First-principles data

intermetallic YMg4Zn2 (P42/mnm) | DFT-r2SCAN | mean Bader basin volume V_Bader of Y: 19.8 Å³ | mean Bader basin volume V_Bader of Mg: 9.0 Å³ | mean Bader basin volume V_Bader of Zn: 44.7 Å³
P-43m Cu3TaSe4(110) on I41/amd ScVO4(101) | r²SCAN+rVV10 | shortest nearest-neighbour distance across the interface: 1.91 Å
intermetallic Hf2TaAu (P4/mmm) | DFT-r2SCAN | formation enthalpy: -0.3 eV atom⁻¹
SrYCuTeSe2 (Cmcm) | r²SCAN+rVV10 | Y 4d orbital occupancy per atom: 1.9 | Cu 3d orbital occupancy per atom: 9.8 | centroid of the occupied Cu 3d PDOS (E_VBM = 0): -2.23 eV | Te 5s orbital occupancy per atom: 1.7 | centroid of the occupied Te 5s PDOS (E_VBM = 0): -11.28 eV | Te 5p orbital occupancy per atom: 4.9
intermetallic Ti3VIn2 (P-3m1) | DFT-r2SCAN | magnetic transition temperature (MFA): 983 K | paramagnetic Curie temperature θp: 983 K
2D heterostructure GaS/SnSe2 | r²SCAN+rVV10 with HSE06 band edges (remark: this method failed a lab check: barrier for holes) | band offset VBM(SnSe2) − VBM(GaS): 0.324 eV
Rb2TcI5Br (I4mm) | r²SCAN+rVV10 | V/N: 38 Å^3/atom
spinel MgRh2O4 (Fd-3m), mobile holes (h⁺) | r²SCAN+SOC (remark: The undoped crystal's own electrons and holes change the coefficient by 10 μV/K or more up to 10¹⁸ per cm³ at 900 K, and the second set's often at heavier doping and lower temperature too. Those values hang on the gap, and on giving electrons and holes the same relaxation time. r2SCAN usually makes a gap too narrow. HSE06 gives these bands a gap of 3.12 eV; The holes are so heavy that they may hop rather than move in bands, which the calculation assumes) | Seebeck coefficient S at T = 300 K and doping concentration 1e+18 cm⁻³: 793 uV/K | Seebeck coefficient S at T = 300 K and doping concentration 1e+19 cm⁻³: 595 uV/K | Seebeck coefficient S at T = 300 K and doping concentration 1e+20 cm⁻³: 397 uV/K | Seebeck coefficient S at T = 300 K and doping concentration 1e+21 cm⁻³: 205 uV/K
SrPuO2(SeO3)2 (P-1) | DFT-r2SCAN | formation enthalpy: -2.0 eV atom⁻¹
HfNb2Cu (P4/mmm) | DFT-PBEsol | crystallographic density Dx: 10.48 g/cc | mean nearest-neighbour distance: 2.764 Å | a: 2.819 Å | unit-cell parameter c: 8.533 Å | mean distance between the niobium site and the 13 closest atoms: 2.958 Å
V3SeS (Cmcm) | DFT-r2SCAN (remark: doubtful: it includes the strain energy of another functional's geometry) | formation enthalpy: -0.7 eV atom⁻¹
Lu2SiO5 (P21/c), H interstitial (H_i), in the growth environment that most promotes this defect | r²SCAN with HSE06 band edges | formation energy in the +1 charge state with the Fermi level at the valence band maximum: -1.89 eV | formation energy in the -1 charge state with the Fermi level at the valence band maximum: 6.25 eV
CaYRh2 (P4/mmm) | DFT-r2SCAN | imaginary part of the interband dielectric function at 0.5 eV: 22 | imaginary part of the interband dielectric function at 0.75 eV: 26 | imaginary part of the interband dielectric function at 1 eV: 34 | imaginary part of the interband dielectric function at 1.25 eV: 23 | imaginary part of the interband dielectric function at 1.5 eV: 13 | imaginary part of the interband dielectric function at 2 eV: 9.0
Na2Y(CO3)F3 (Pbca) | DFT-r2SCAN | Y 4d orbital occupancy per atom: 1.0 | centroid of the occupied Y 4d PDOS (E_VBM = 0): -3.71 eV | C 2p orbital occupancy per atom: 1.4 | centroid of the occupied C 2p PDOS (E_VBM = 0): -5.62 eV | O 2p orbital occupancy per atom: 4.8 | centroid of the occupied O 2p PDOS (E_VBM = 0): -2.72 eV
La2WN4 (Fddd), electrons | HSE06+SOC | Seebeck coefficient S at T = 900 K and doping concentration 1e+18 cm⁻³: -532 uV/K | Seebeck coefficient S at T = 900 K and doping concentration 1e+19 cm⁻³: -336 uV/K | Seebeck coefficient S at T = 900 K and doping concentration 1e+20 cm⁻³: -155 uV/K
titanium niobium carbide (Ti3Nb2C4) (C2/m), (001)-oriented surface, 19.6 Å thick layer | DFT-HSE06 | calculated bandgap: 0.0 eV